Computed values

LiTaTeO₆ (space group P4̄2₁m, No. 113) was studied in DFT-r2SCAN, where its volume of the unit cell equals 206.5 Å³ and its number of atoms in the cell equals 18.

SnZrCl₆ (space group R3̄, No. 148) was studied in DFT-r2SCAN, where its cell volume (hexagonal axes) equals 673.1 Å³ and its number of formula units Z equals 3.

NbMn₄Al₈ (space group I4/mmm, No. 139) was studied in DFT-r2SCAN, where its volume of the conventional unit cell equals 378.6 Å³ and its number of atoms in the cell equals 26.

chalcopyrite cadmium tin diarsenide (space group I4̄2d, No. 122) was studied in DFT-PBEsol, where its unit cell volume (Z = 4) equals 448.3 Å³.

Within DFT-r2SCAN, Ag₂CuSbS₄ (space group I4̄, No. 82) is found to have a cell volume of 359.0 Å³ and a number of formula units Z of 2.

Within r2SCAN+U, Ag₂FeInO₄ (space group P3̄m1, No. 164) is found to have a volume of the unit cell of 109.0 Å³ and a number of atoms in the cell of 8.

Within SCAN+rVV10, NbTa₂Mo (space group F4̄3m, No. 216) is found to have a unit cell volume (16 atoms) of 271.0 Å³.

Cu₂MnO₅ (space group Cc, No. 9) was studied in r2SCAN+U, where its volume of the unit cell equals 305.0 Å³ and its number of formula units Z equals 4.

Within SevenNet-0 (machine-learned potential), AlSb (space group P63/mmc) is found to have a unit cell volume of 95.69 Å³ and a number of formula units Z of 2.

Within WC, half-Heusler MgAuSn (space group F4̄3m, No. 216) is found to have a cell volume V of 265.8 Å³ and a number of formula units Z of 4.

K₂TlAgCl₆ (space group P2₁/c, No. 14) was studied in r2SCAN+rVV10, where its volume of the unit cell (Z = 2) equals 529.8 Å³ and its volume per atom equals 26.49 Å³.

Within DFT-PBEsol, Ga2AlAs3 (space group Imm2) is found to have a volume of the unit cell (12 atoms) of 276.0 Å³.

rock-salt tin monoarsenide was studied in DFT-PBEsol, where its unit-cell volume equals 186.5 Å³ and its number of formula units Z equals 4.

Within revPBE, zirconium(III) nitride (space group P6₃/mmc, No. 194) is found to have a cell volume V of 57.64 Å³ and a number of atoms in the cell of 4.

Within DFT-PBEsol, Co₅Pt (space group Cmmm, No. 65) is found to have a cell volume (12 atoms) of 135.5 Å³ and a volume per atom of 11.30 Å³.

half-Heusler SmPtSb was studied in DFT-PBE, where its volume of the conventional unit cell (Z = 4) equals 301.1 Å³.

Within DFT-PBE, Si5GeN8 (space group I-4) is found to have a cell volume of 281.3 Å³ and a number of atoms in the cell of 28.

MgZn₂SeTe₂ (space group Immm, No. 71) was studied in DFT-PBEsol, where its unit cell volume equals 265.8 Å³ and its number of atoms in the cell equals 12.

La₄SnPbO₁₀ (space group P2/m, No. 10) was studied in MACE-MPA-0 (machine-learned potential), where its unit-cell volume equals 226.3 Å³, its number of formula units Z equals 1 and its volume per atom equals 14.14 Å³.

B3AsP2 (space group P3m1) was studied in DFT-r2SCAN, where its volume of the conventional unit cell (12 atoms) equals 148.0 Å³.

Ti₇W₆O₃₀ (space group P3, No. 143) was studied in BLYP, where its unit cell volume (Z = 1) equals 564.4 Å³.

Zr3BeO (space group Cmcm) was studied in DFT-r2SCAN, where its unit cell volume equals 318.2 Å³ and its number of atoms in the cell equals 20.

Within DFT-r2SCAN, YAlC (space group Cmcm, No. 63) is found to have a volume of the conventional unit cell of 196.6 Å³, a number of formula units Z of 4 and a volume per atom of 16.38 Å³.

Within DFT (LDA), Heusler ScPd₂In (space group Fm3̄m, No. 225) is found to have a unit cell volume of 263.9 Å³, a number of atoms in the cell of 16 and a volume per atom of 16.50 Å³.

Within DFT-PBEsol, Zn₂CdS₂Se (space group P3m1, No. 156) is found to have a unit cell volume of 107.2 Å³, a number of atoms in the cell of 6 and a volume per atom of 17.87 Å³.

Y2C electride (space group R-3m) was studied in MACE-MPA-0 (machine-learned potential), where its unit-cell volume (hexagonal axes, Z = 3) equals 210.0 Å³ and its volume per atom equals 23.34 Å³.

Within DFT-r2SCAN, Zn₆Se₅S (space group P31m, No. 157) is found to have a conventional cell volume (Z = 1) of 266.3 Å³.

V6MoWMn8 (space group Fmmm) was studied in DFT-r2SCAN, where its unit cell volume equals 773.1 Å³ and its number of formula units Z equals 4.

La₂Zn₆SiGe (space group Amm2, No. 38) was studied in r2SCAN+SOC, where its unit cell volume equals 380.1 Å³ and its number of formula units Z equals 2.

GaAl₂P₃ (space group I4̄m2, No. 119) was studied in PET-MAD-S 1.6+D3(BJ) (machine-learned potential), where its unit cell volume (Z = 2) equals 241.8 Å³ and its volume per atom equals 20.15 Å³.

Pt₄AgPdPb₂ (space group I4/mmm, No. 139) was studied in DFT-HSE06, where its unit cell volume equals 275.7 Å³, its number of atoms in the cell equals 16 and its volume per atom equals 17.23 Å³.

Within SevenNet-0 (machine-learned potential), SnGeO2Te2 (space group Cmmm) is found to have a unit cell volume (12 atoms) of 257.0 Å³ and a volume per atom of 21.42 Å³.